DFT results

compound; space group; system; theory; remark; result
stannite CuZn2GaSe4; -; -; r²SCAN; -; "largest linear electro-optic coefficient 2.94 pm/V; maximum n³r 62.6 pm/V; maximum n³r/ε with ε along the applied field 6.01 pm/V"
ordered Ga0.125Al0.875N; #8; Al-on-Ga antisite defect, at the chemical potential limit most favorable to the defect; r2SCAN with HSE06 band edges; -; formation energy (charge 0, Fermi level at VBM) -0.10 eV
Rh2CuZn3; #65; -; r²SCAN; -; "ε_2^inter(3 eV) 11; ε_2^inter(5 eV) 8.7"
Zr3AgN; #221; -; r²SCAN; -; "electron occupation of the 4d subshell per zirconium atom 2.9; centroid of the occupied Zr 4d PDOS (E_F = 0) -2.12 eV; electron occupation of the 4d subshell per silver atom 9.7; centroid of the occupied Ag 4d PDOS (E_F = 0) -4.95 eV; electron occupation of the 2p subshell per nitrogen atom 4.1; centroid of the occupied N 2p PDOS (E_F = 0) -5.11 eV"
Y4Al; #87; -; r²SCAN; -; NN Y–Al separation 3.12 Å
TmMn12; I-4m2; dilute Cu solute; r²SCAN; "it replaces Mn; with a chemical potential of 0.0 eV for the replaced atom"; solution energy relative to the elemental solute -0.22 eV
CrGeS3; #148; -; r2SCAN+rVV10; -; "principal EFG component V_zz at the Cr site -1.26 ×10²¹ V/m²; EFG asymmetry parameter η at the Cr site 0.00; unsigned quadrupole coupling constant (QCC) of Cr 4.58 MHz; highest NQR transition frequency for Cr 2.29 MHz; principal EFG component V_zz at the Ge site -8.36 ×10²¹ V/m²; EFG asymmetry parameter η at the Ge site 0.00"
defect chalcopyrite ZnGa2Te4; -; Ga vacancy, Wyckoff site 2b, x = 0, y = 0, z = 0.5, growth conditions minimizing the defect formation energy; r2SCAN+rVV10 with HSE06 band edges; -; "formation energy (charge +2, Fermi level at VBM) 1.88 eV; formation energy (charge -2, Fermi level at VBM) 3.18 eV; formation energy (charge -3, Fermi level at VBM) 4.40 eV"
Ga2Al3P5; R3m; at 1 GPa; r²SCAN; -; calculated energy band gap 1.8 eV
B19 MoRh; -; +2.4% strain applied along the [010] axis; WC; -; "density of states N(E) averaged over approximately E_F ± 0.2 eV 0.789 states/eV per atom; avg. Fermi velocity v_F 4.981 10⁵ m/s; stress along the uniaxial loading direction (positive for tension) 10.23 GPa"
Hf3CoAl3Ge2; #189; -; r²SCAN; -; "lightness (L*) 77; CIE a* 1; CIELAB b* 2; C*_ab 2"
Na2CaPaF8; #119; -; r²SCAN; -; "Pa-projected spin moment magnitude from a calculation with spin-orbit coupling 0.72 Bohr magnetons; total spin moment (SOC included) 0.87 μB per formula unit"
Ti4ZnC2Sb; P-6m2; -; r²SCAN; -; "intraband plasma frequency 3.65 eV; rms electron group velocity at E_F 3.92 ×10⁵ m/s; product of resistivity and mean free path 15.6 ×10⁻¹⁶ Ω m²; lowest Drude plasma frequency 1.66 eV; highest plasma frequency ω_p in any direction 4.31 eV; electrical resistivity times electron mean free path (ρ·λ) for transport along the best axis 11.5 ×10⁻¹⁶ Ω m²"
C; #69; -; r2SCAN+rVV10; -; "fraction of incident sunlight absorbed by an opaque specimen 73 %; daylight transmittance of a 10 nm film 57 %; hyperbolic bandwidth 0.00 eV; mean ε2 over 800–2500 nm (interband only, no Drude term) 10"
Ti3O3N2; #36; 300 K; r²SCAN; -; "median free path ℓ of the phonons that carry heat 51 nm; v_median of heat-carrying phonons 4.1 km/s; τ_median of heat-conducting phonons 9.4 ps"
NiSi2P3; #44; -; r²SCAN; -; phonon cutoff energy 64 meV